DFT results

| Formula | Space group | Functional | Remark | Result |
|---|---|---|---|---|
| Ag8TlSe | Cmcm | r2SCAN+rVV10 | - | magnetic moment 0.00 μB per formula unit |
| NaAg2PO4 | I-42m | DFT-r2SCAN | - | magnetic moment per formula unit 0.00 μB |
| strontium yttrium oxide Sr3Y2O6 | P-3m1 | r2SCAN+rVV10 | - | magnetic moment per formula unit 0.00 μB |
| thallium barium tin telluride Tl4BaSnTe4 | P2/m | r2SCAN+rVV10 | - | total spin moment 0.00 μB/formula unit |
| cesium lithium aluminum chloride Cs2LiAlCl6 | Fm-3m | r2SCAN+rVV10 | - | magnetic moment 0.00 μB/formula unit |
| lanthanum bismuth oxide La3BiO7 | Cmcm | DFT-HSE06 | - | total spin moment 0.00 μB/formula unit |
| CrMnO4 | P21/m | DFT-PBEsol | another spin order may be lower | net moment per formula unit 5.00 μB |
| Sr3CaNb2O9 | P-3c1 | DFT-r2SCAN | - | net magnetisation 0.00 μB per formula unit |
| In5P3Te3 | Cm | r2SCAN+rVV10 | - | magnetic moment per formula unit 0.00 μB |
| potassium nickel phosphide KNi4P2 | R-3m | DFT-r2SCAN | - | magnetic moment 0.00 μB per formula unit |
| iron cobalt nickel boride Fe2CoNiB2 | Fmm2 | DFT (LDA) | doubtful; another spin order may be lower | magnetic moment 2.84 μB per formula unit |
| Mn3Pb intermetallic | P4mm | DFT-PBEsol | - | total spin moment per formula unit 0.00 μB |